At the DFT-r2SCAN level, CaPdGaGe2 [#119] shows a volume of the conventional unit cell of 190.1 Å³ and a number of atoms in the cell of 10.
At the r2SCAN+rVV10 level, SnSbTe [#164] shows a volume of the unit cell of 194.6 Å³ and a number of formula units Z of 2.
According to rigid-ion Morse (force field), Sn3SiO8 [Cmmm] has a unit-cell volume of 263.7 Å³ and a number of formula units Z of 2.
According to DFT-HSE06, Lu2InF7 [#65] has a cell volume V of 335.0 Å³ and a number of formula units Z of 2.
At the DFT-HSE06 level, BaSr3AsSbBr2 [Pm] shows a volume of the unit cell of 295.2 Å³, a number of atoms in the cell of 8 and a volume per atom of 36.90 Å³.
At the DFT-r2SCAN level, Ra2YPtO6 [#225] shows a cell volume (40 atoms) of 603.6 Å³.
According to DFT-r2SCAN, Ga3Al2N4P [#160] has a unit cell volume (hexagonal axes, 30 atoms) of 375.2 Å³ and a volume per atom of 12.51 Å³.
At the DFT-PBEsol level, W6Ru7 [#166] shows a cell volume V (hexagonal axes) of 573.3 Å³, a number of formula units Z of 3 and a volume per atom of 14.70 Å³.
According to DFT-r2SCAN, SrIBr [#62] has a unit cell volume of 406.7 Å³, a number of atoms in the cell of 12 and a volume per atom of 33.89 Å³.
According to LAK, NaCrSi2O6 [C2/c] has a unit cell volume (Z = 4) of 423.6 Å³.
At the DFT-r2SCAN level, Sc5N7 [P4/mmm] shows a unit cell volume of 148.9 Å³ and a number of formula units Z of 1.
According to DFT-r2SCAN, LiTc [#187] has a conventional cell volume (Z = 1) of 28.14 Å³.
At the SOGGA11 level, Sr4Zn3HgAs4 [#1] shows a unit-cell volume of 333.7 Å³ and a number of atoms in the cell of 12.
At the PET-OMAD-S (machine-learned potential) level, TaNbN2 [#187] shows a cell volume V of 41.76 Å³ and a number of formula units Z of 1.
According to PBE+D3(BJ), AgNO2 [#44] has a volume of the unit cell of 112.0 Å³ and a number of atoms in the cell of 8.
At the PET-MAD-S 1.6 (machine-learned potential) level, Cs2LiRhF6 [Fm-3m] shows a unit cell volume (40 atoms) of 630.3 Å³.